Calculated properties

formula, symmetry, functional, result
trigonal Co₂Pt₇, #162, r²SCAN, unit cell volume 131.4 Å³; number of atoms in the cell 9; volume per atom 14.60 Å³
rhombohedral Cr₄Cu₃O₁₂Pb, #148, PBE+U, "unit cell volume (hexagonal axes, Z = 3) 617.4 Å³"
CuIn3Sb2S2, P-4m2, PBEsol+D3(BJ), unit cell volume (8 atoms) 208.2 Å³
orthorhombic Ag₅CuSn₂, #25, PW91, unit cell volume 151.5 Å³; number of atoms in the cell 8
rhombohedral O₁₂Ti₆V, #148, r²SCAN, unit cell volume (hexagonal axes) 568.9 Å³; number of formula units Z 3
hexagonal Hf₂ScZn₆, #191, r²SCAN, unit cell volume 149.8 Å³; number of formula units Z 1; volume per atom 16.65 Å³
WS2, P63/mmc, HSE06+D3, unit cell volume 100.5 Å³; number of atoms in the cell 6; volume per atom 16.75 Å³
monoclinic ordered Si₀.₅Ge₂.₅N₄, #6, PBEsol, unit cell volume (14 atoms) 168.4 Å³
tetragonal Cu₂LaZn₄, #139, MACE-MPA-0 (machine-learned potential), unit cell volume (Z = 2) 233.7 Å³
aragonite (CCaO₃), -, r²SCANh, unit cell volume (20 atoms) 223.2 Å³
monoclinic Al₂As₃In₂P, #12, PBEsol, unit cell volume 315.5 Å³; number of formula units Z 2; volume per atom 19.72 Å³
rhombohedral GeLuO₆ScTi, #146, LDA, unit cell volume (hexagonal axes) 356.6 Å³; number of atoms in the cell 30
monoclinic Fe₂Ni₄Pt₃, #12, EAM (force field), unit cell volume 214.4 Å³; number of formula units Z 2; volume per atom 11.91 Å³
orthorhombic Al₂BGaP₄, #25, SevenNet-l3i5 (machine-learned potential), unit cell volume 141.6 Å³; number of atoms in the cell 8; volume per atom 17.70 Å³
Cu10In7, C2/m, r²SCAN, unit cell volume (68 atoms) 1095 Å³
Al3B5N8, Pmm2, rev-vdW-DF2, unit cell volume (16 atoms) 164.0 Å³
orthorhombic AgNaTe, #67, PBEsol, unit cell volume 364.5 Å³; number of formula units Z 4
hexagonal HLuS, #194, HSE06, unit cell volume 85.15 Å³; number of formula units Z 2
trigonal BrO₆PtRb, #149, PBEsol, unit cell volume 140.5 Å³; number of atoms in the cell 9
orthorhombic GaIn₅P₄Sb₂, #21, MACE-MPA-0+D3(BJ) (machine-learned potential), unit cell volume (Z = 2) 661.6 Å³
rhombohedral AgAu₃Pd₄, #166, HISS, "unit cell volume (hexagonal axes, Z = 3) 388.6 Å³; volume per atom 16.19 Å³"
TlVCl3, P63/mmc, r²SCAN+rVV10, unit cell volume 240.3 Å³; number of atoms in the cell 10
Sr3LaTi4O12, Im-3, r²SCAN, unit cell volume 480.0 Å³; number of atoms in the cell 40; volume per atom 12.00 Å³
tetragonal CoGa₈Sm₂, #123, r²SCAN, unit cell volume (Z = 1) 201.1 Å³
rhombohedral GeS₂Sn, #166, PBEsol, unit cell volume (hexagonal axes) 255.4 Å³; number of formula units Z 3
Sc5ON4, Immm, r²SCAN, unit cell volume (Z = 2) 225.4 Å³
tetragonal AsO₅Ta, #129, r²SCAN, unit cell volume 178.6 Å³; number of formula units Z 2
CoNb2O6, Pbcn, r²SCAN+D3, unit cell volume (Z = 4) 404.6 Å³
orthorhombic Ge₂LaY, #38, SevenNet-l3i5 (machine-learned potential), unit cell volume 201.8 Å³; number of formula units Z 2; volume per atom 25.23 Å³
hexagonal Fe₆Ge₆Nb, #191, PBE, unit cell volume (Z = 1) 176.8 Å³; volume per atom 13.60 Å³
trigonal AlF₉Sc₂, #164, r²SCAN, unit cell volume 175.8 Å³; number of formula units Z 1
monoclinic NbSe₄Ti₂, #12, r²SCAN, unit cell volume (Z = 2) 284.2 Å³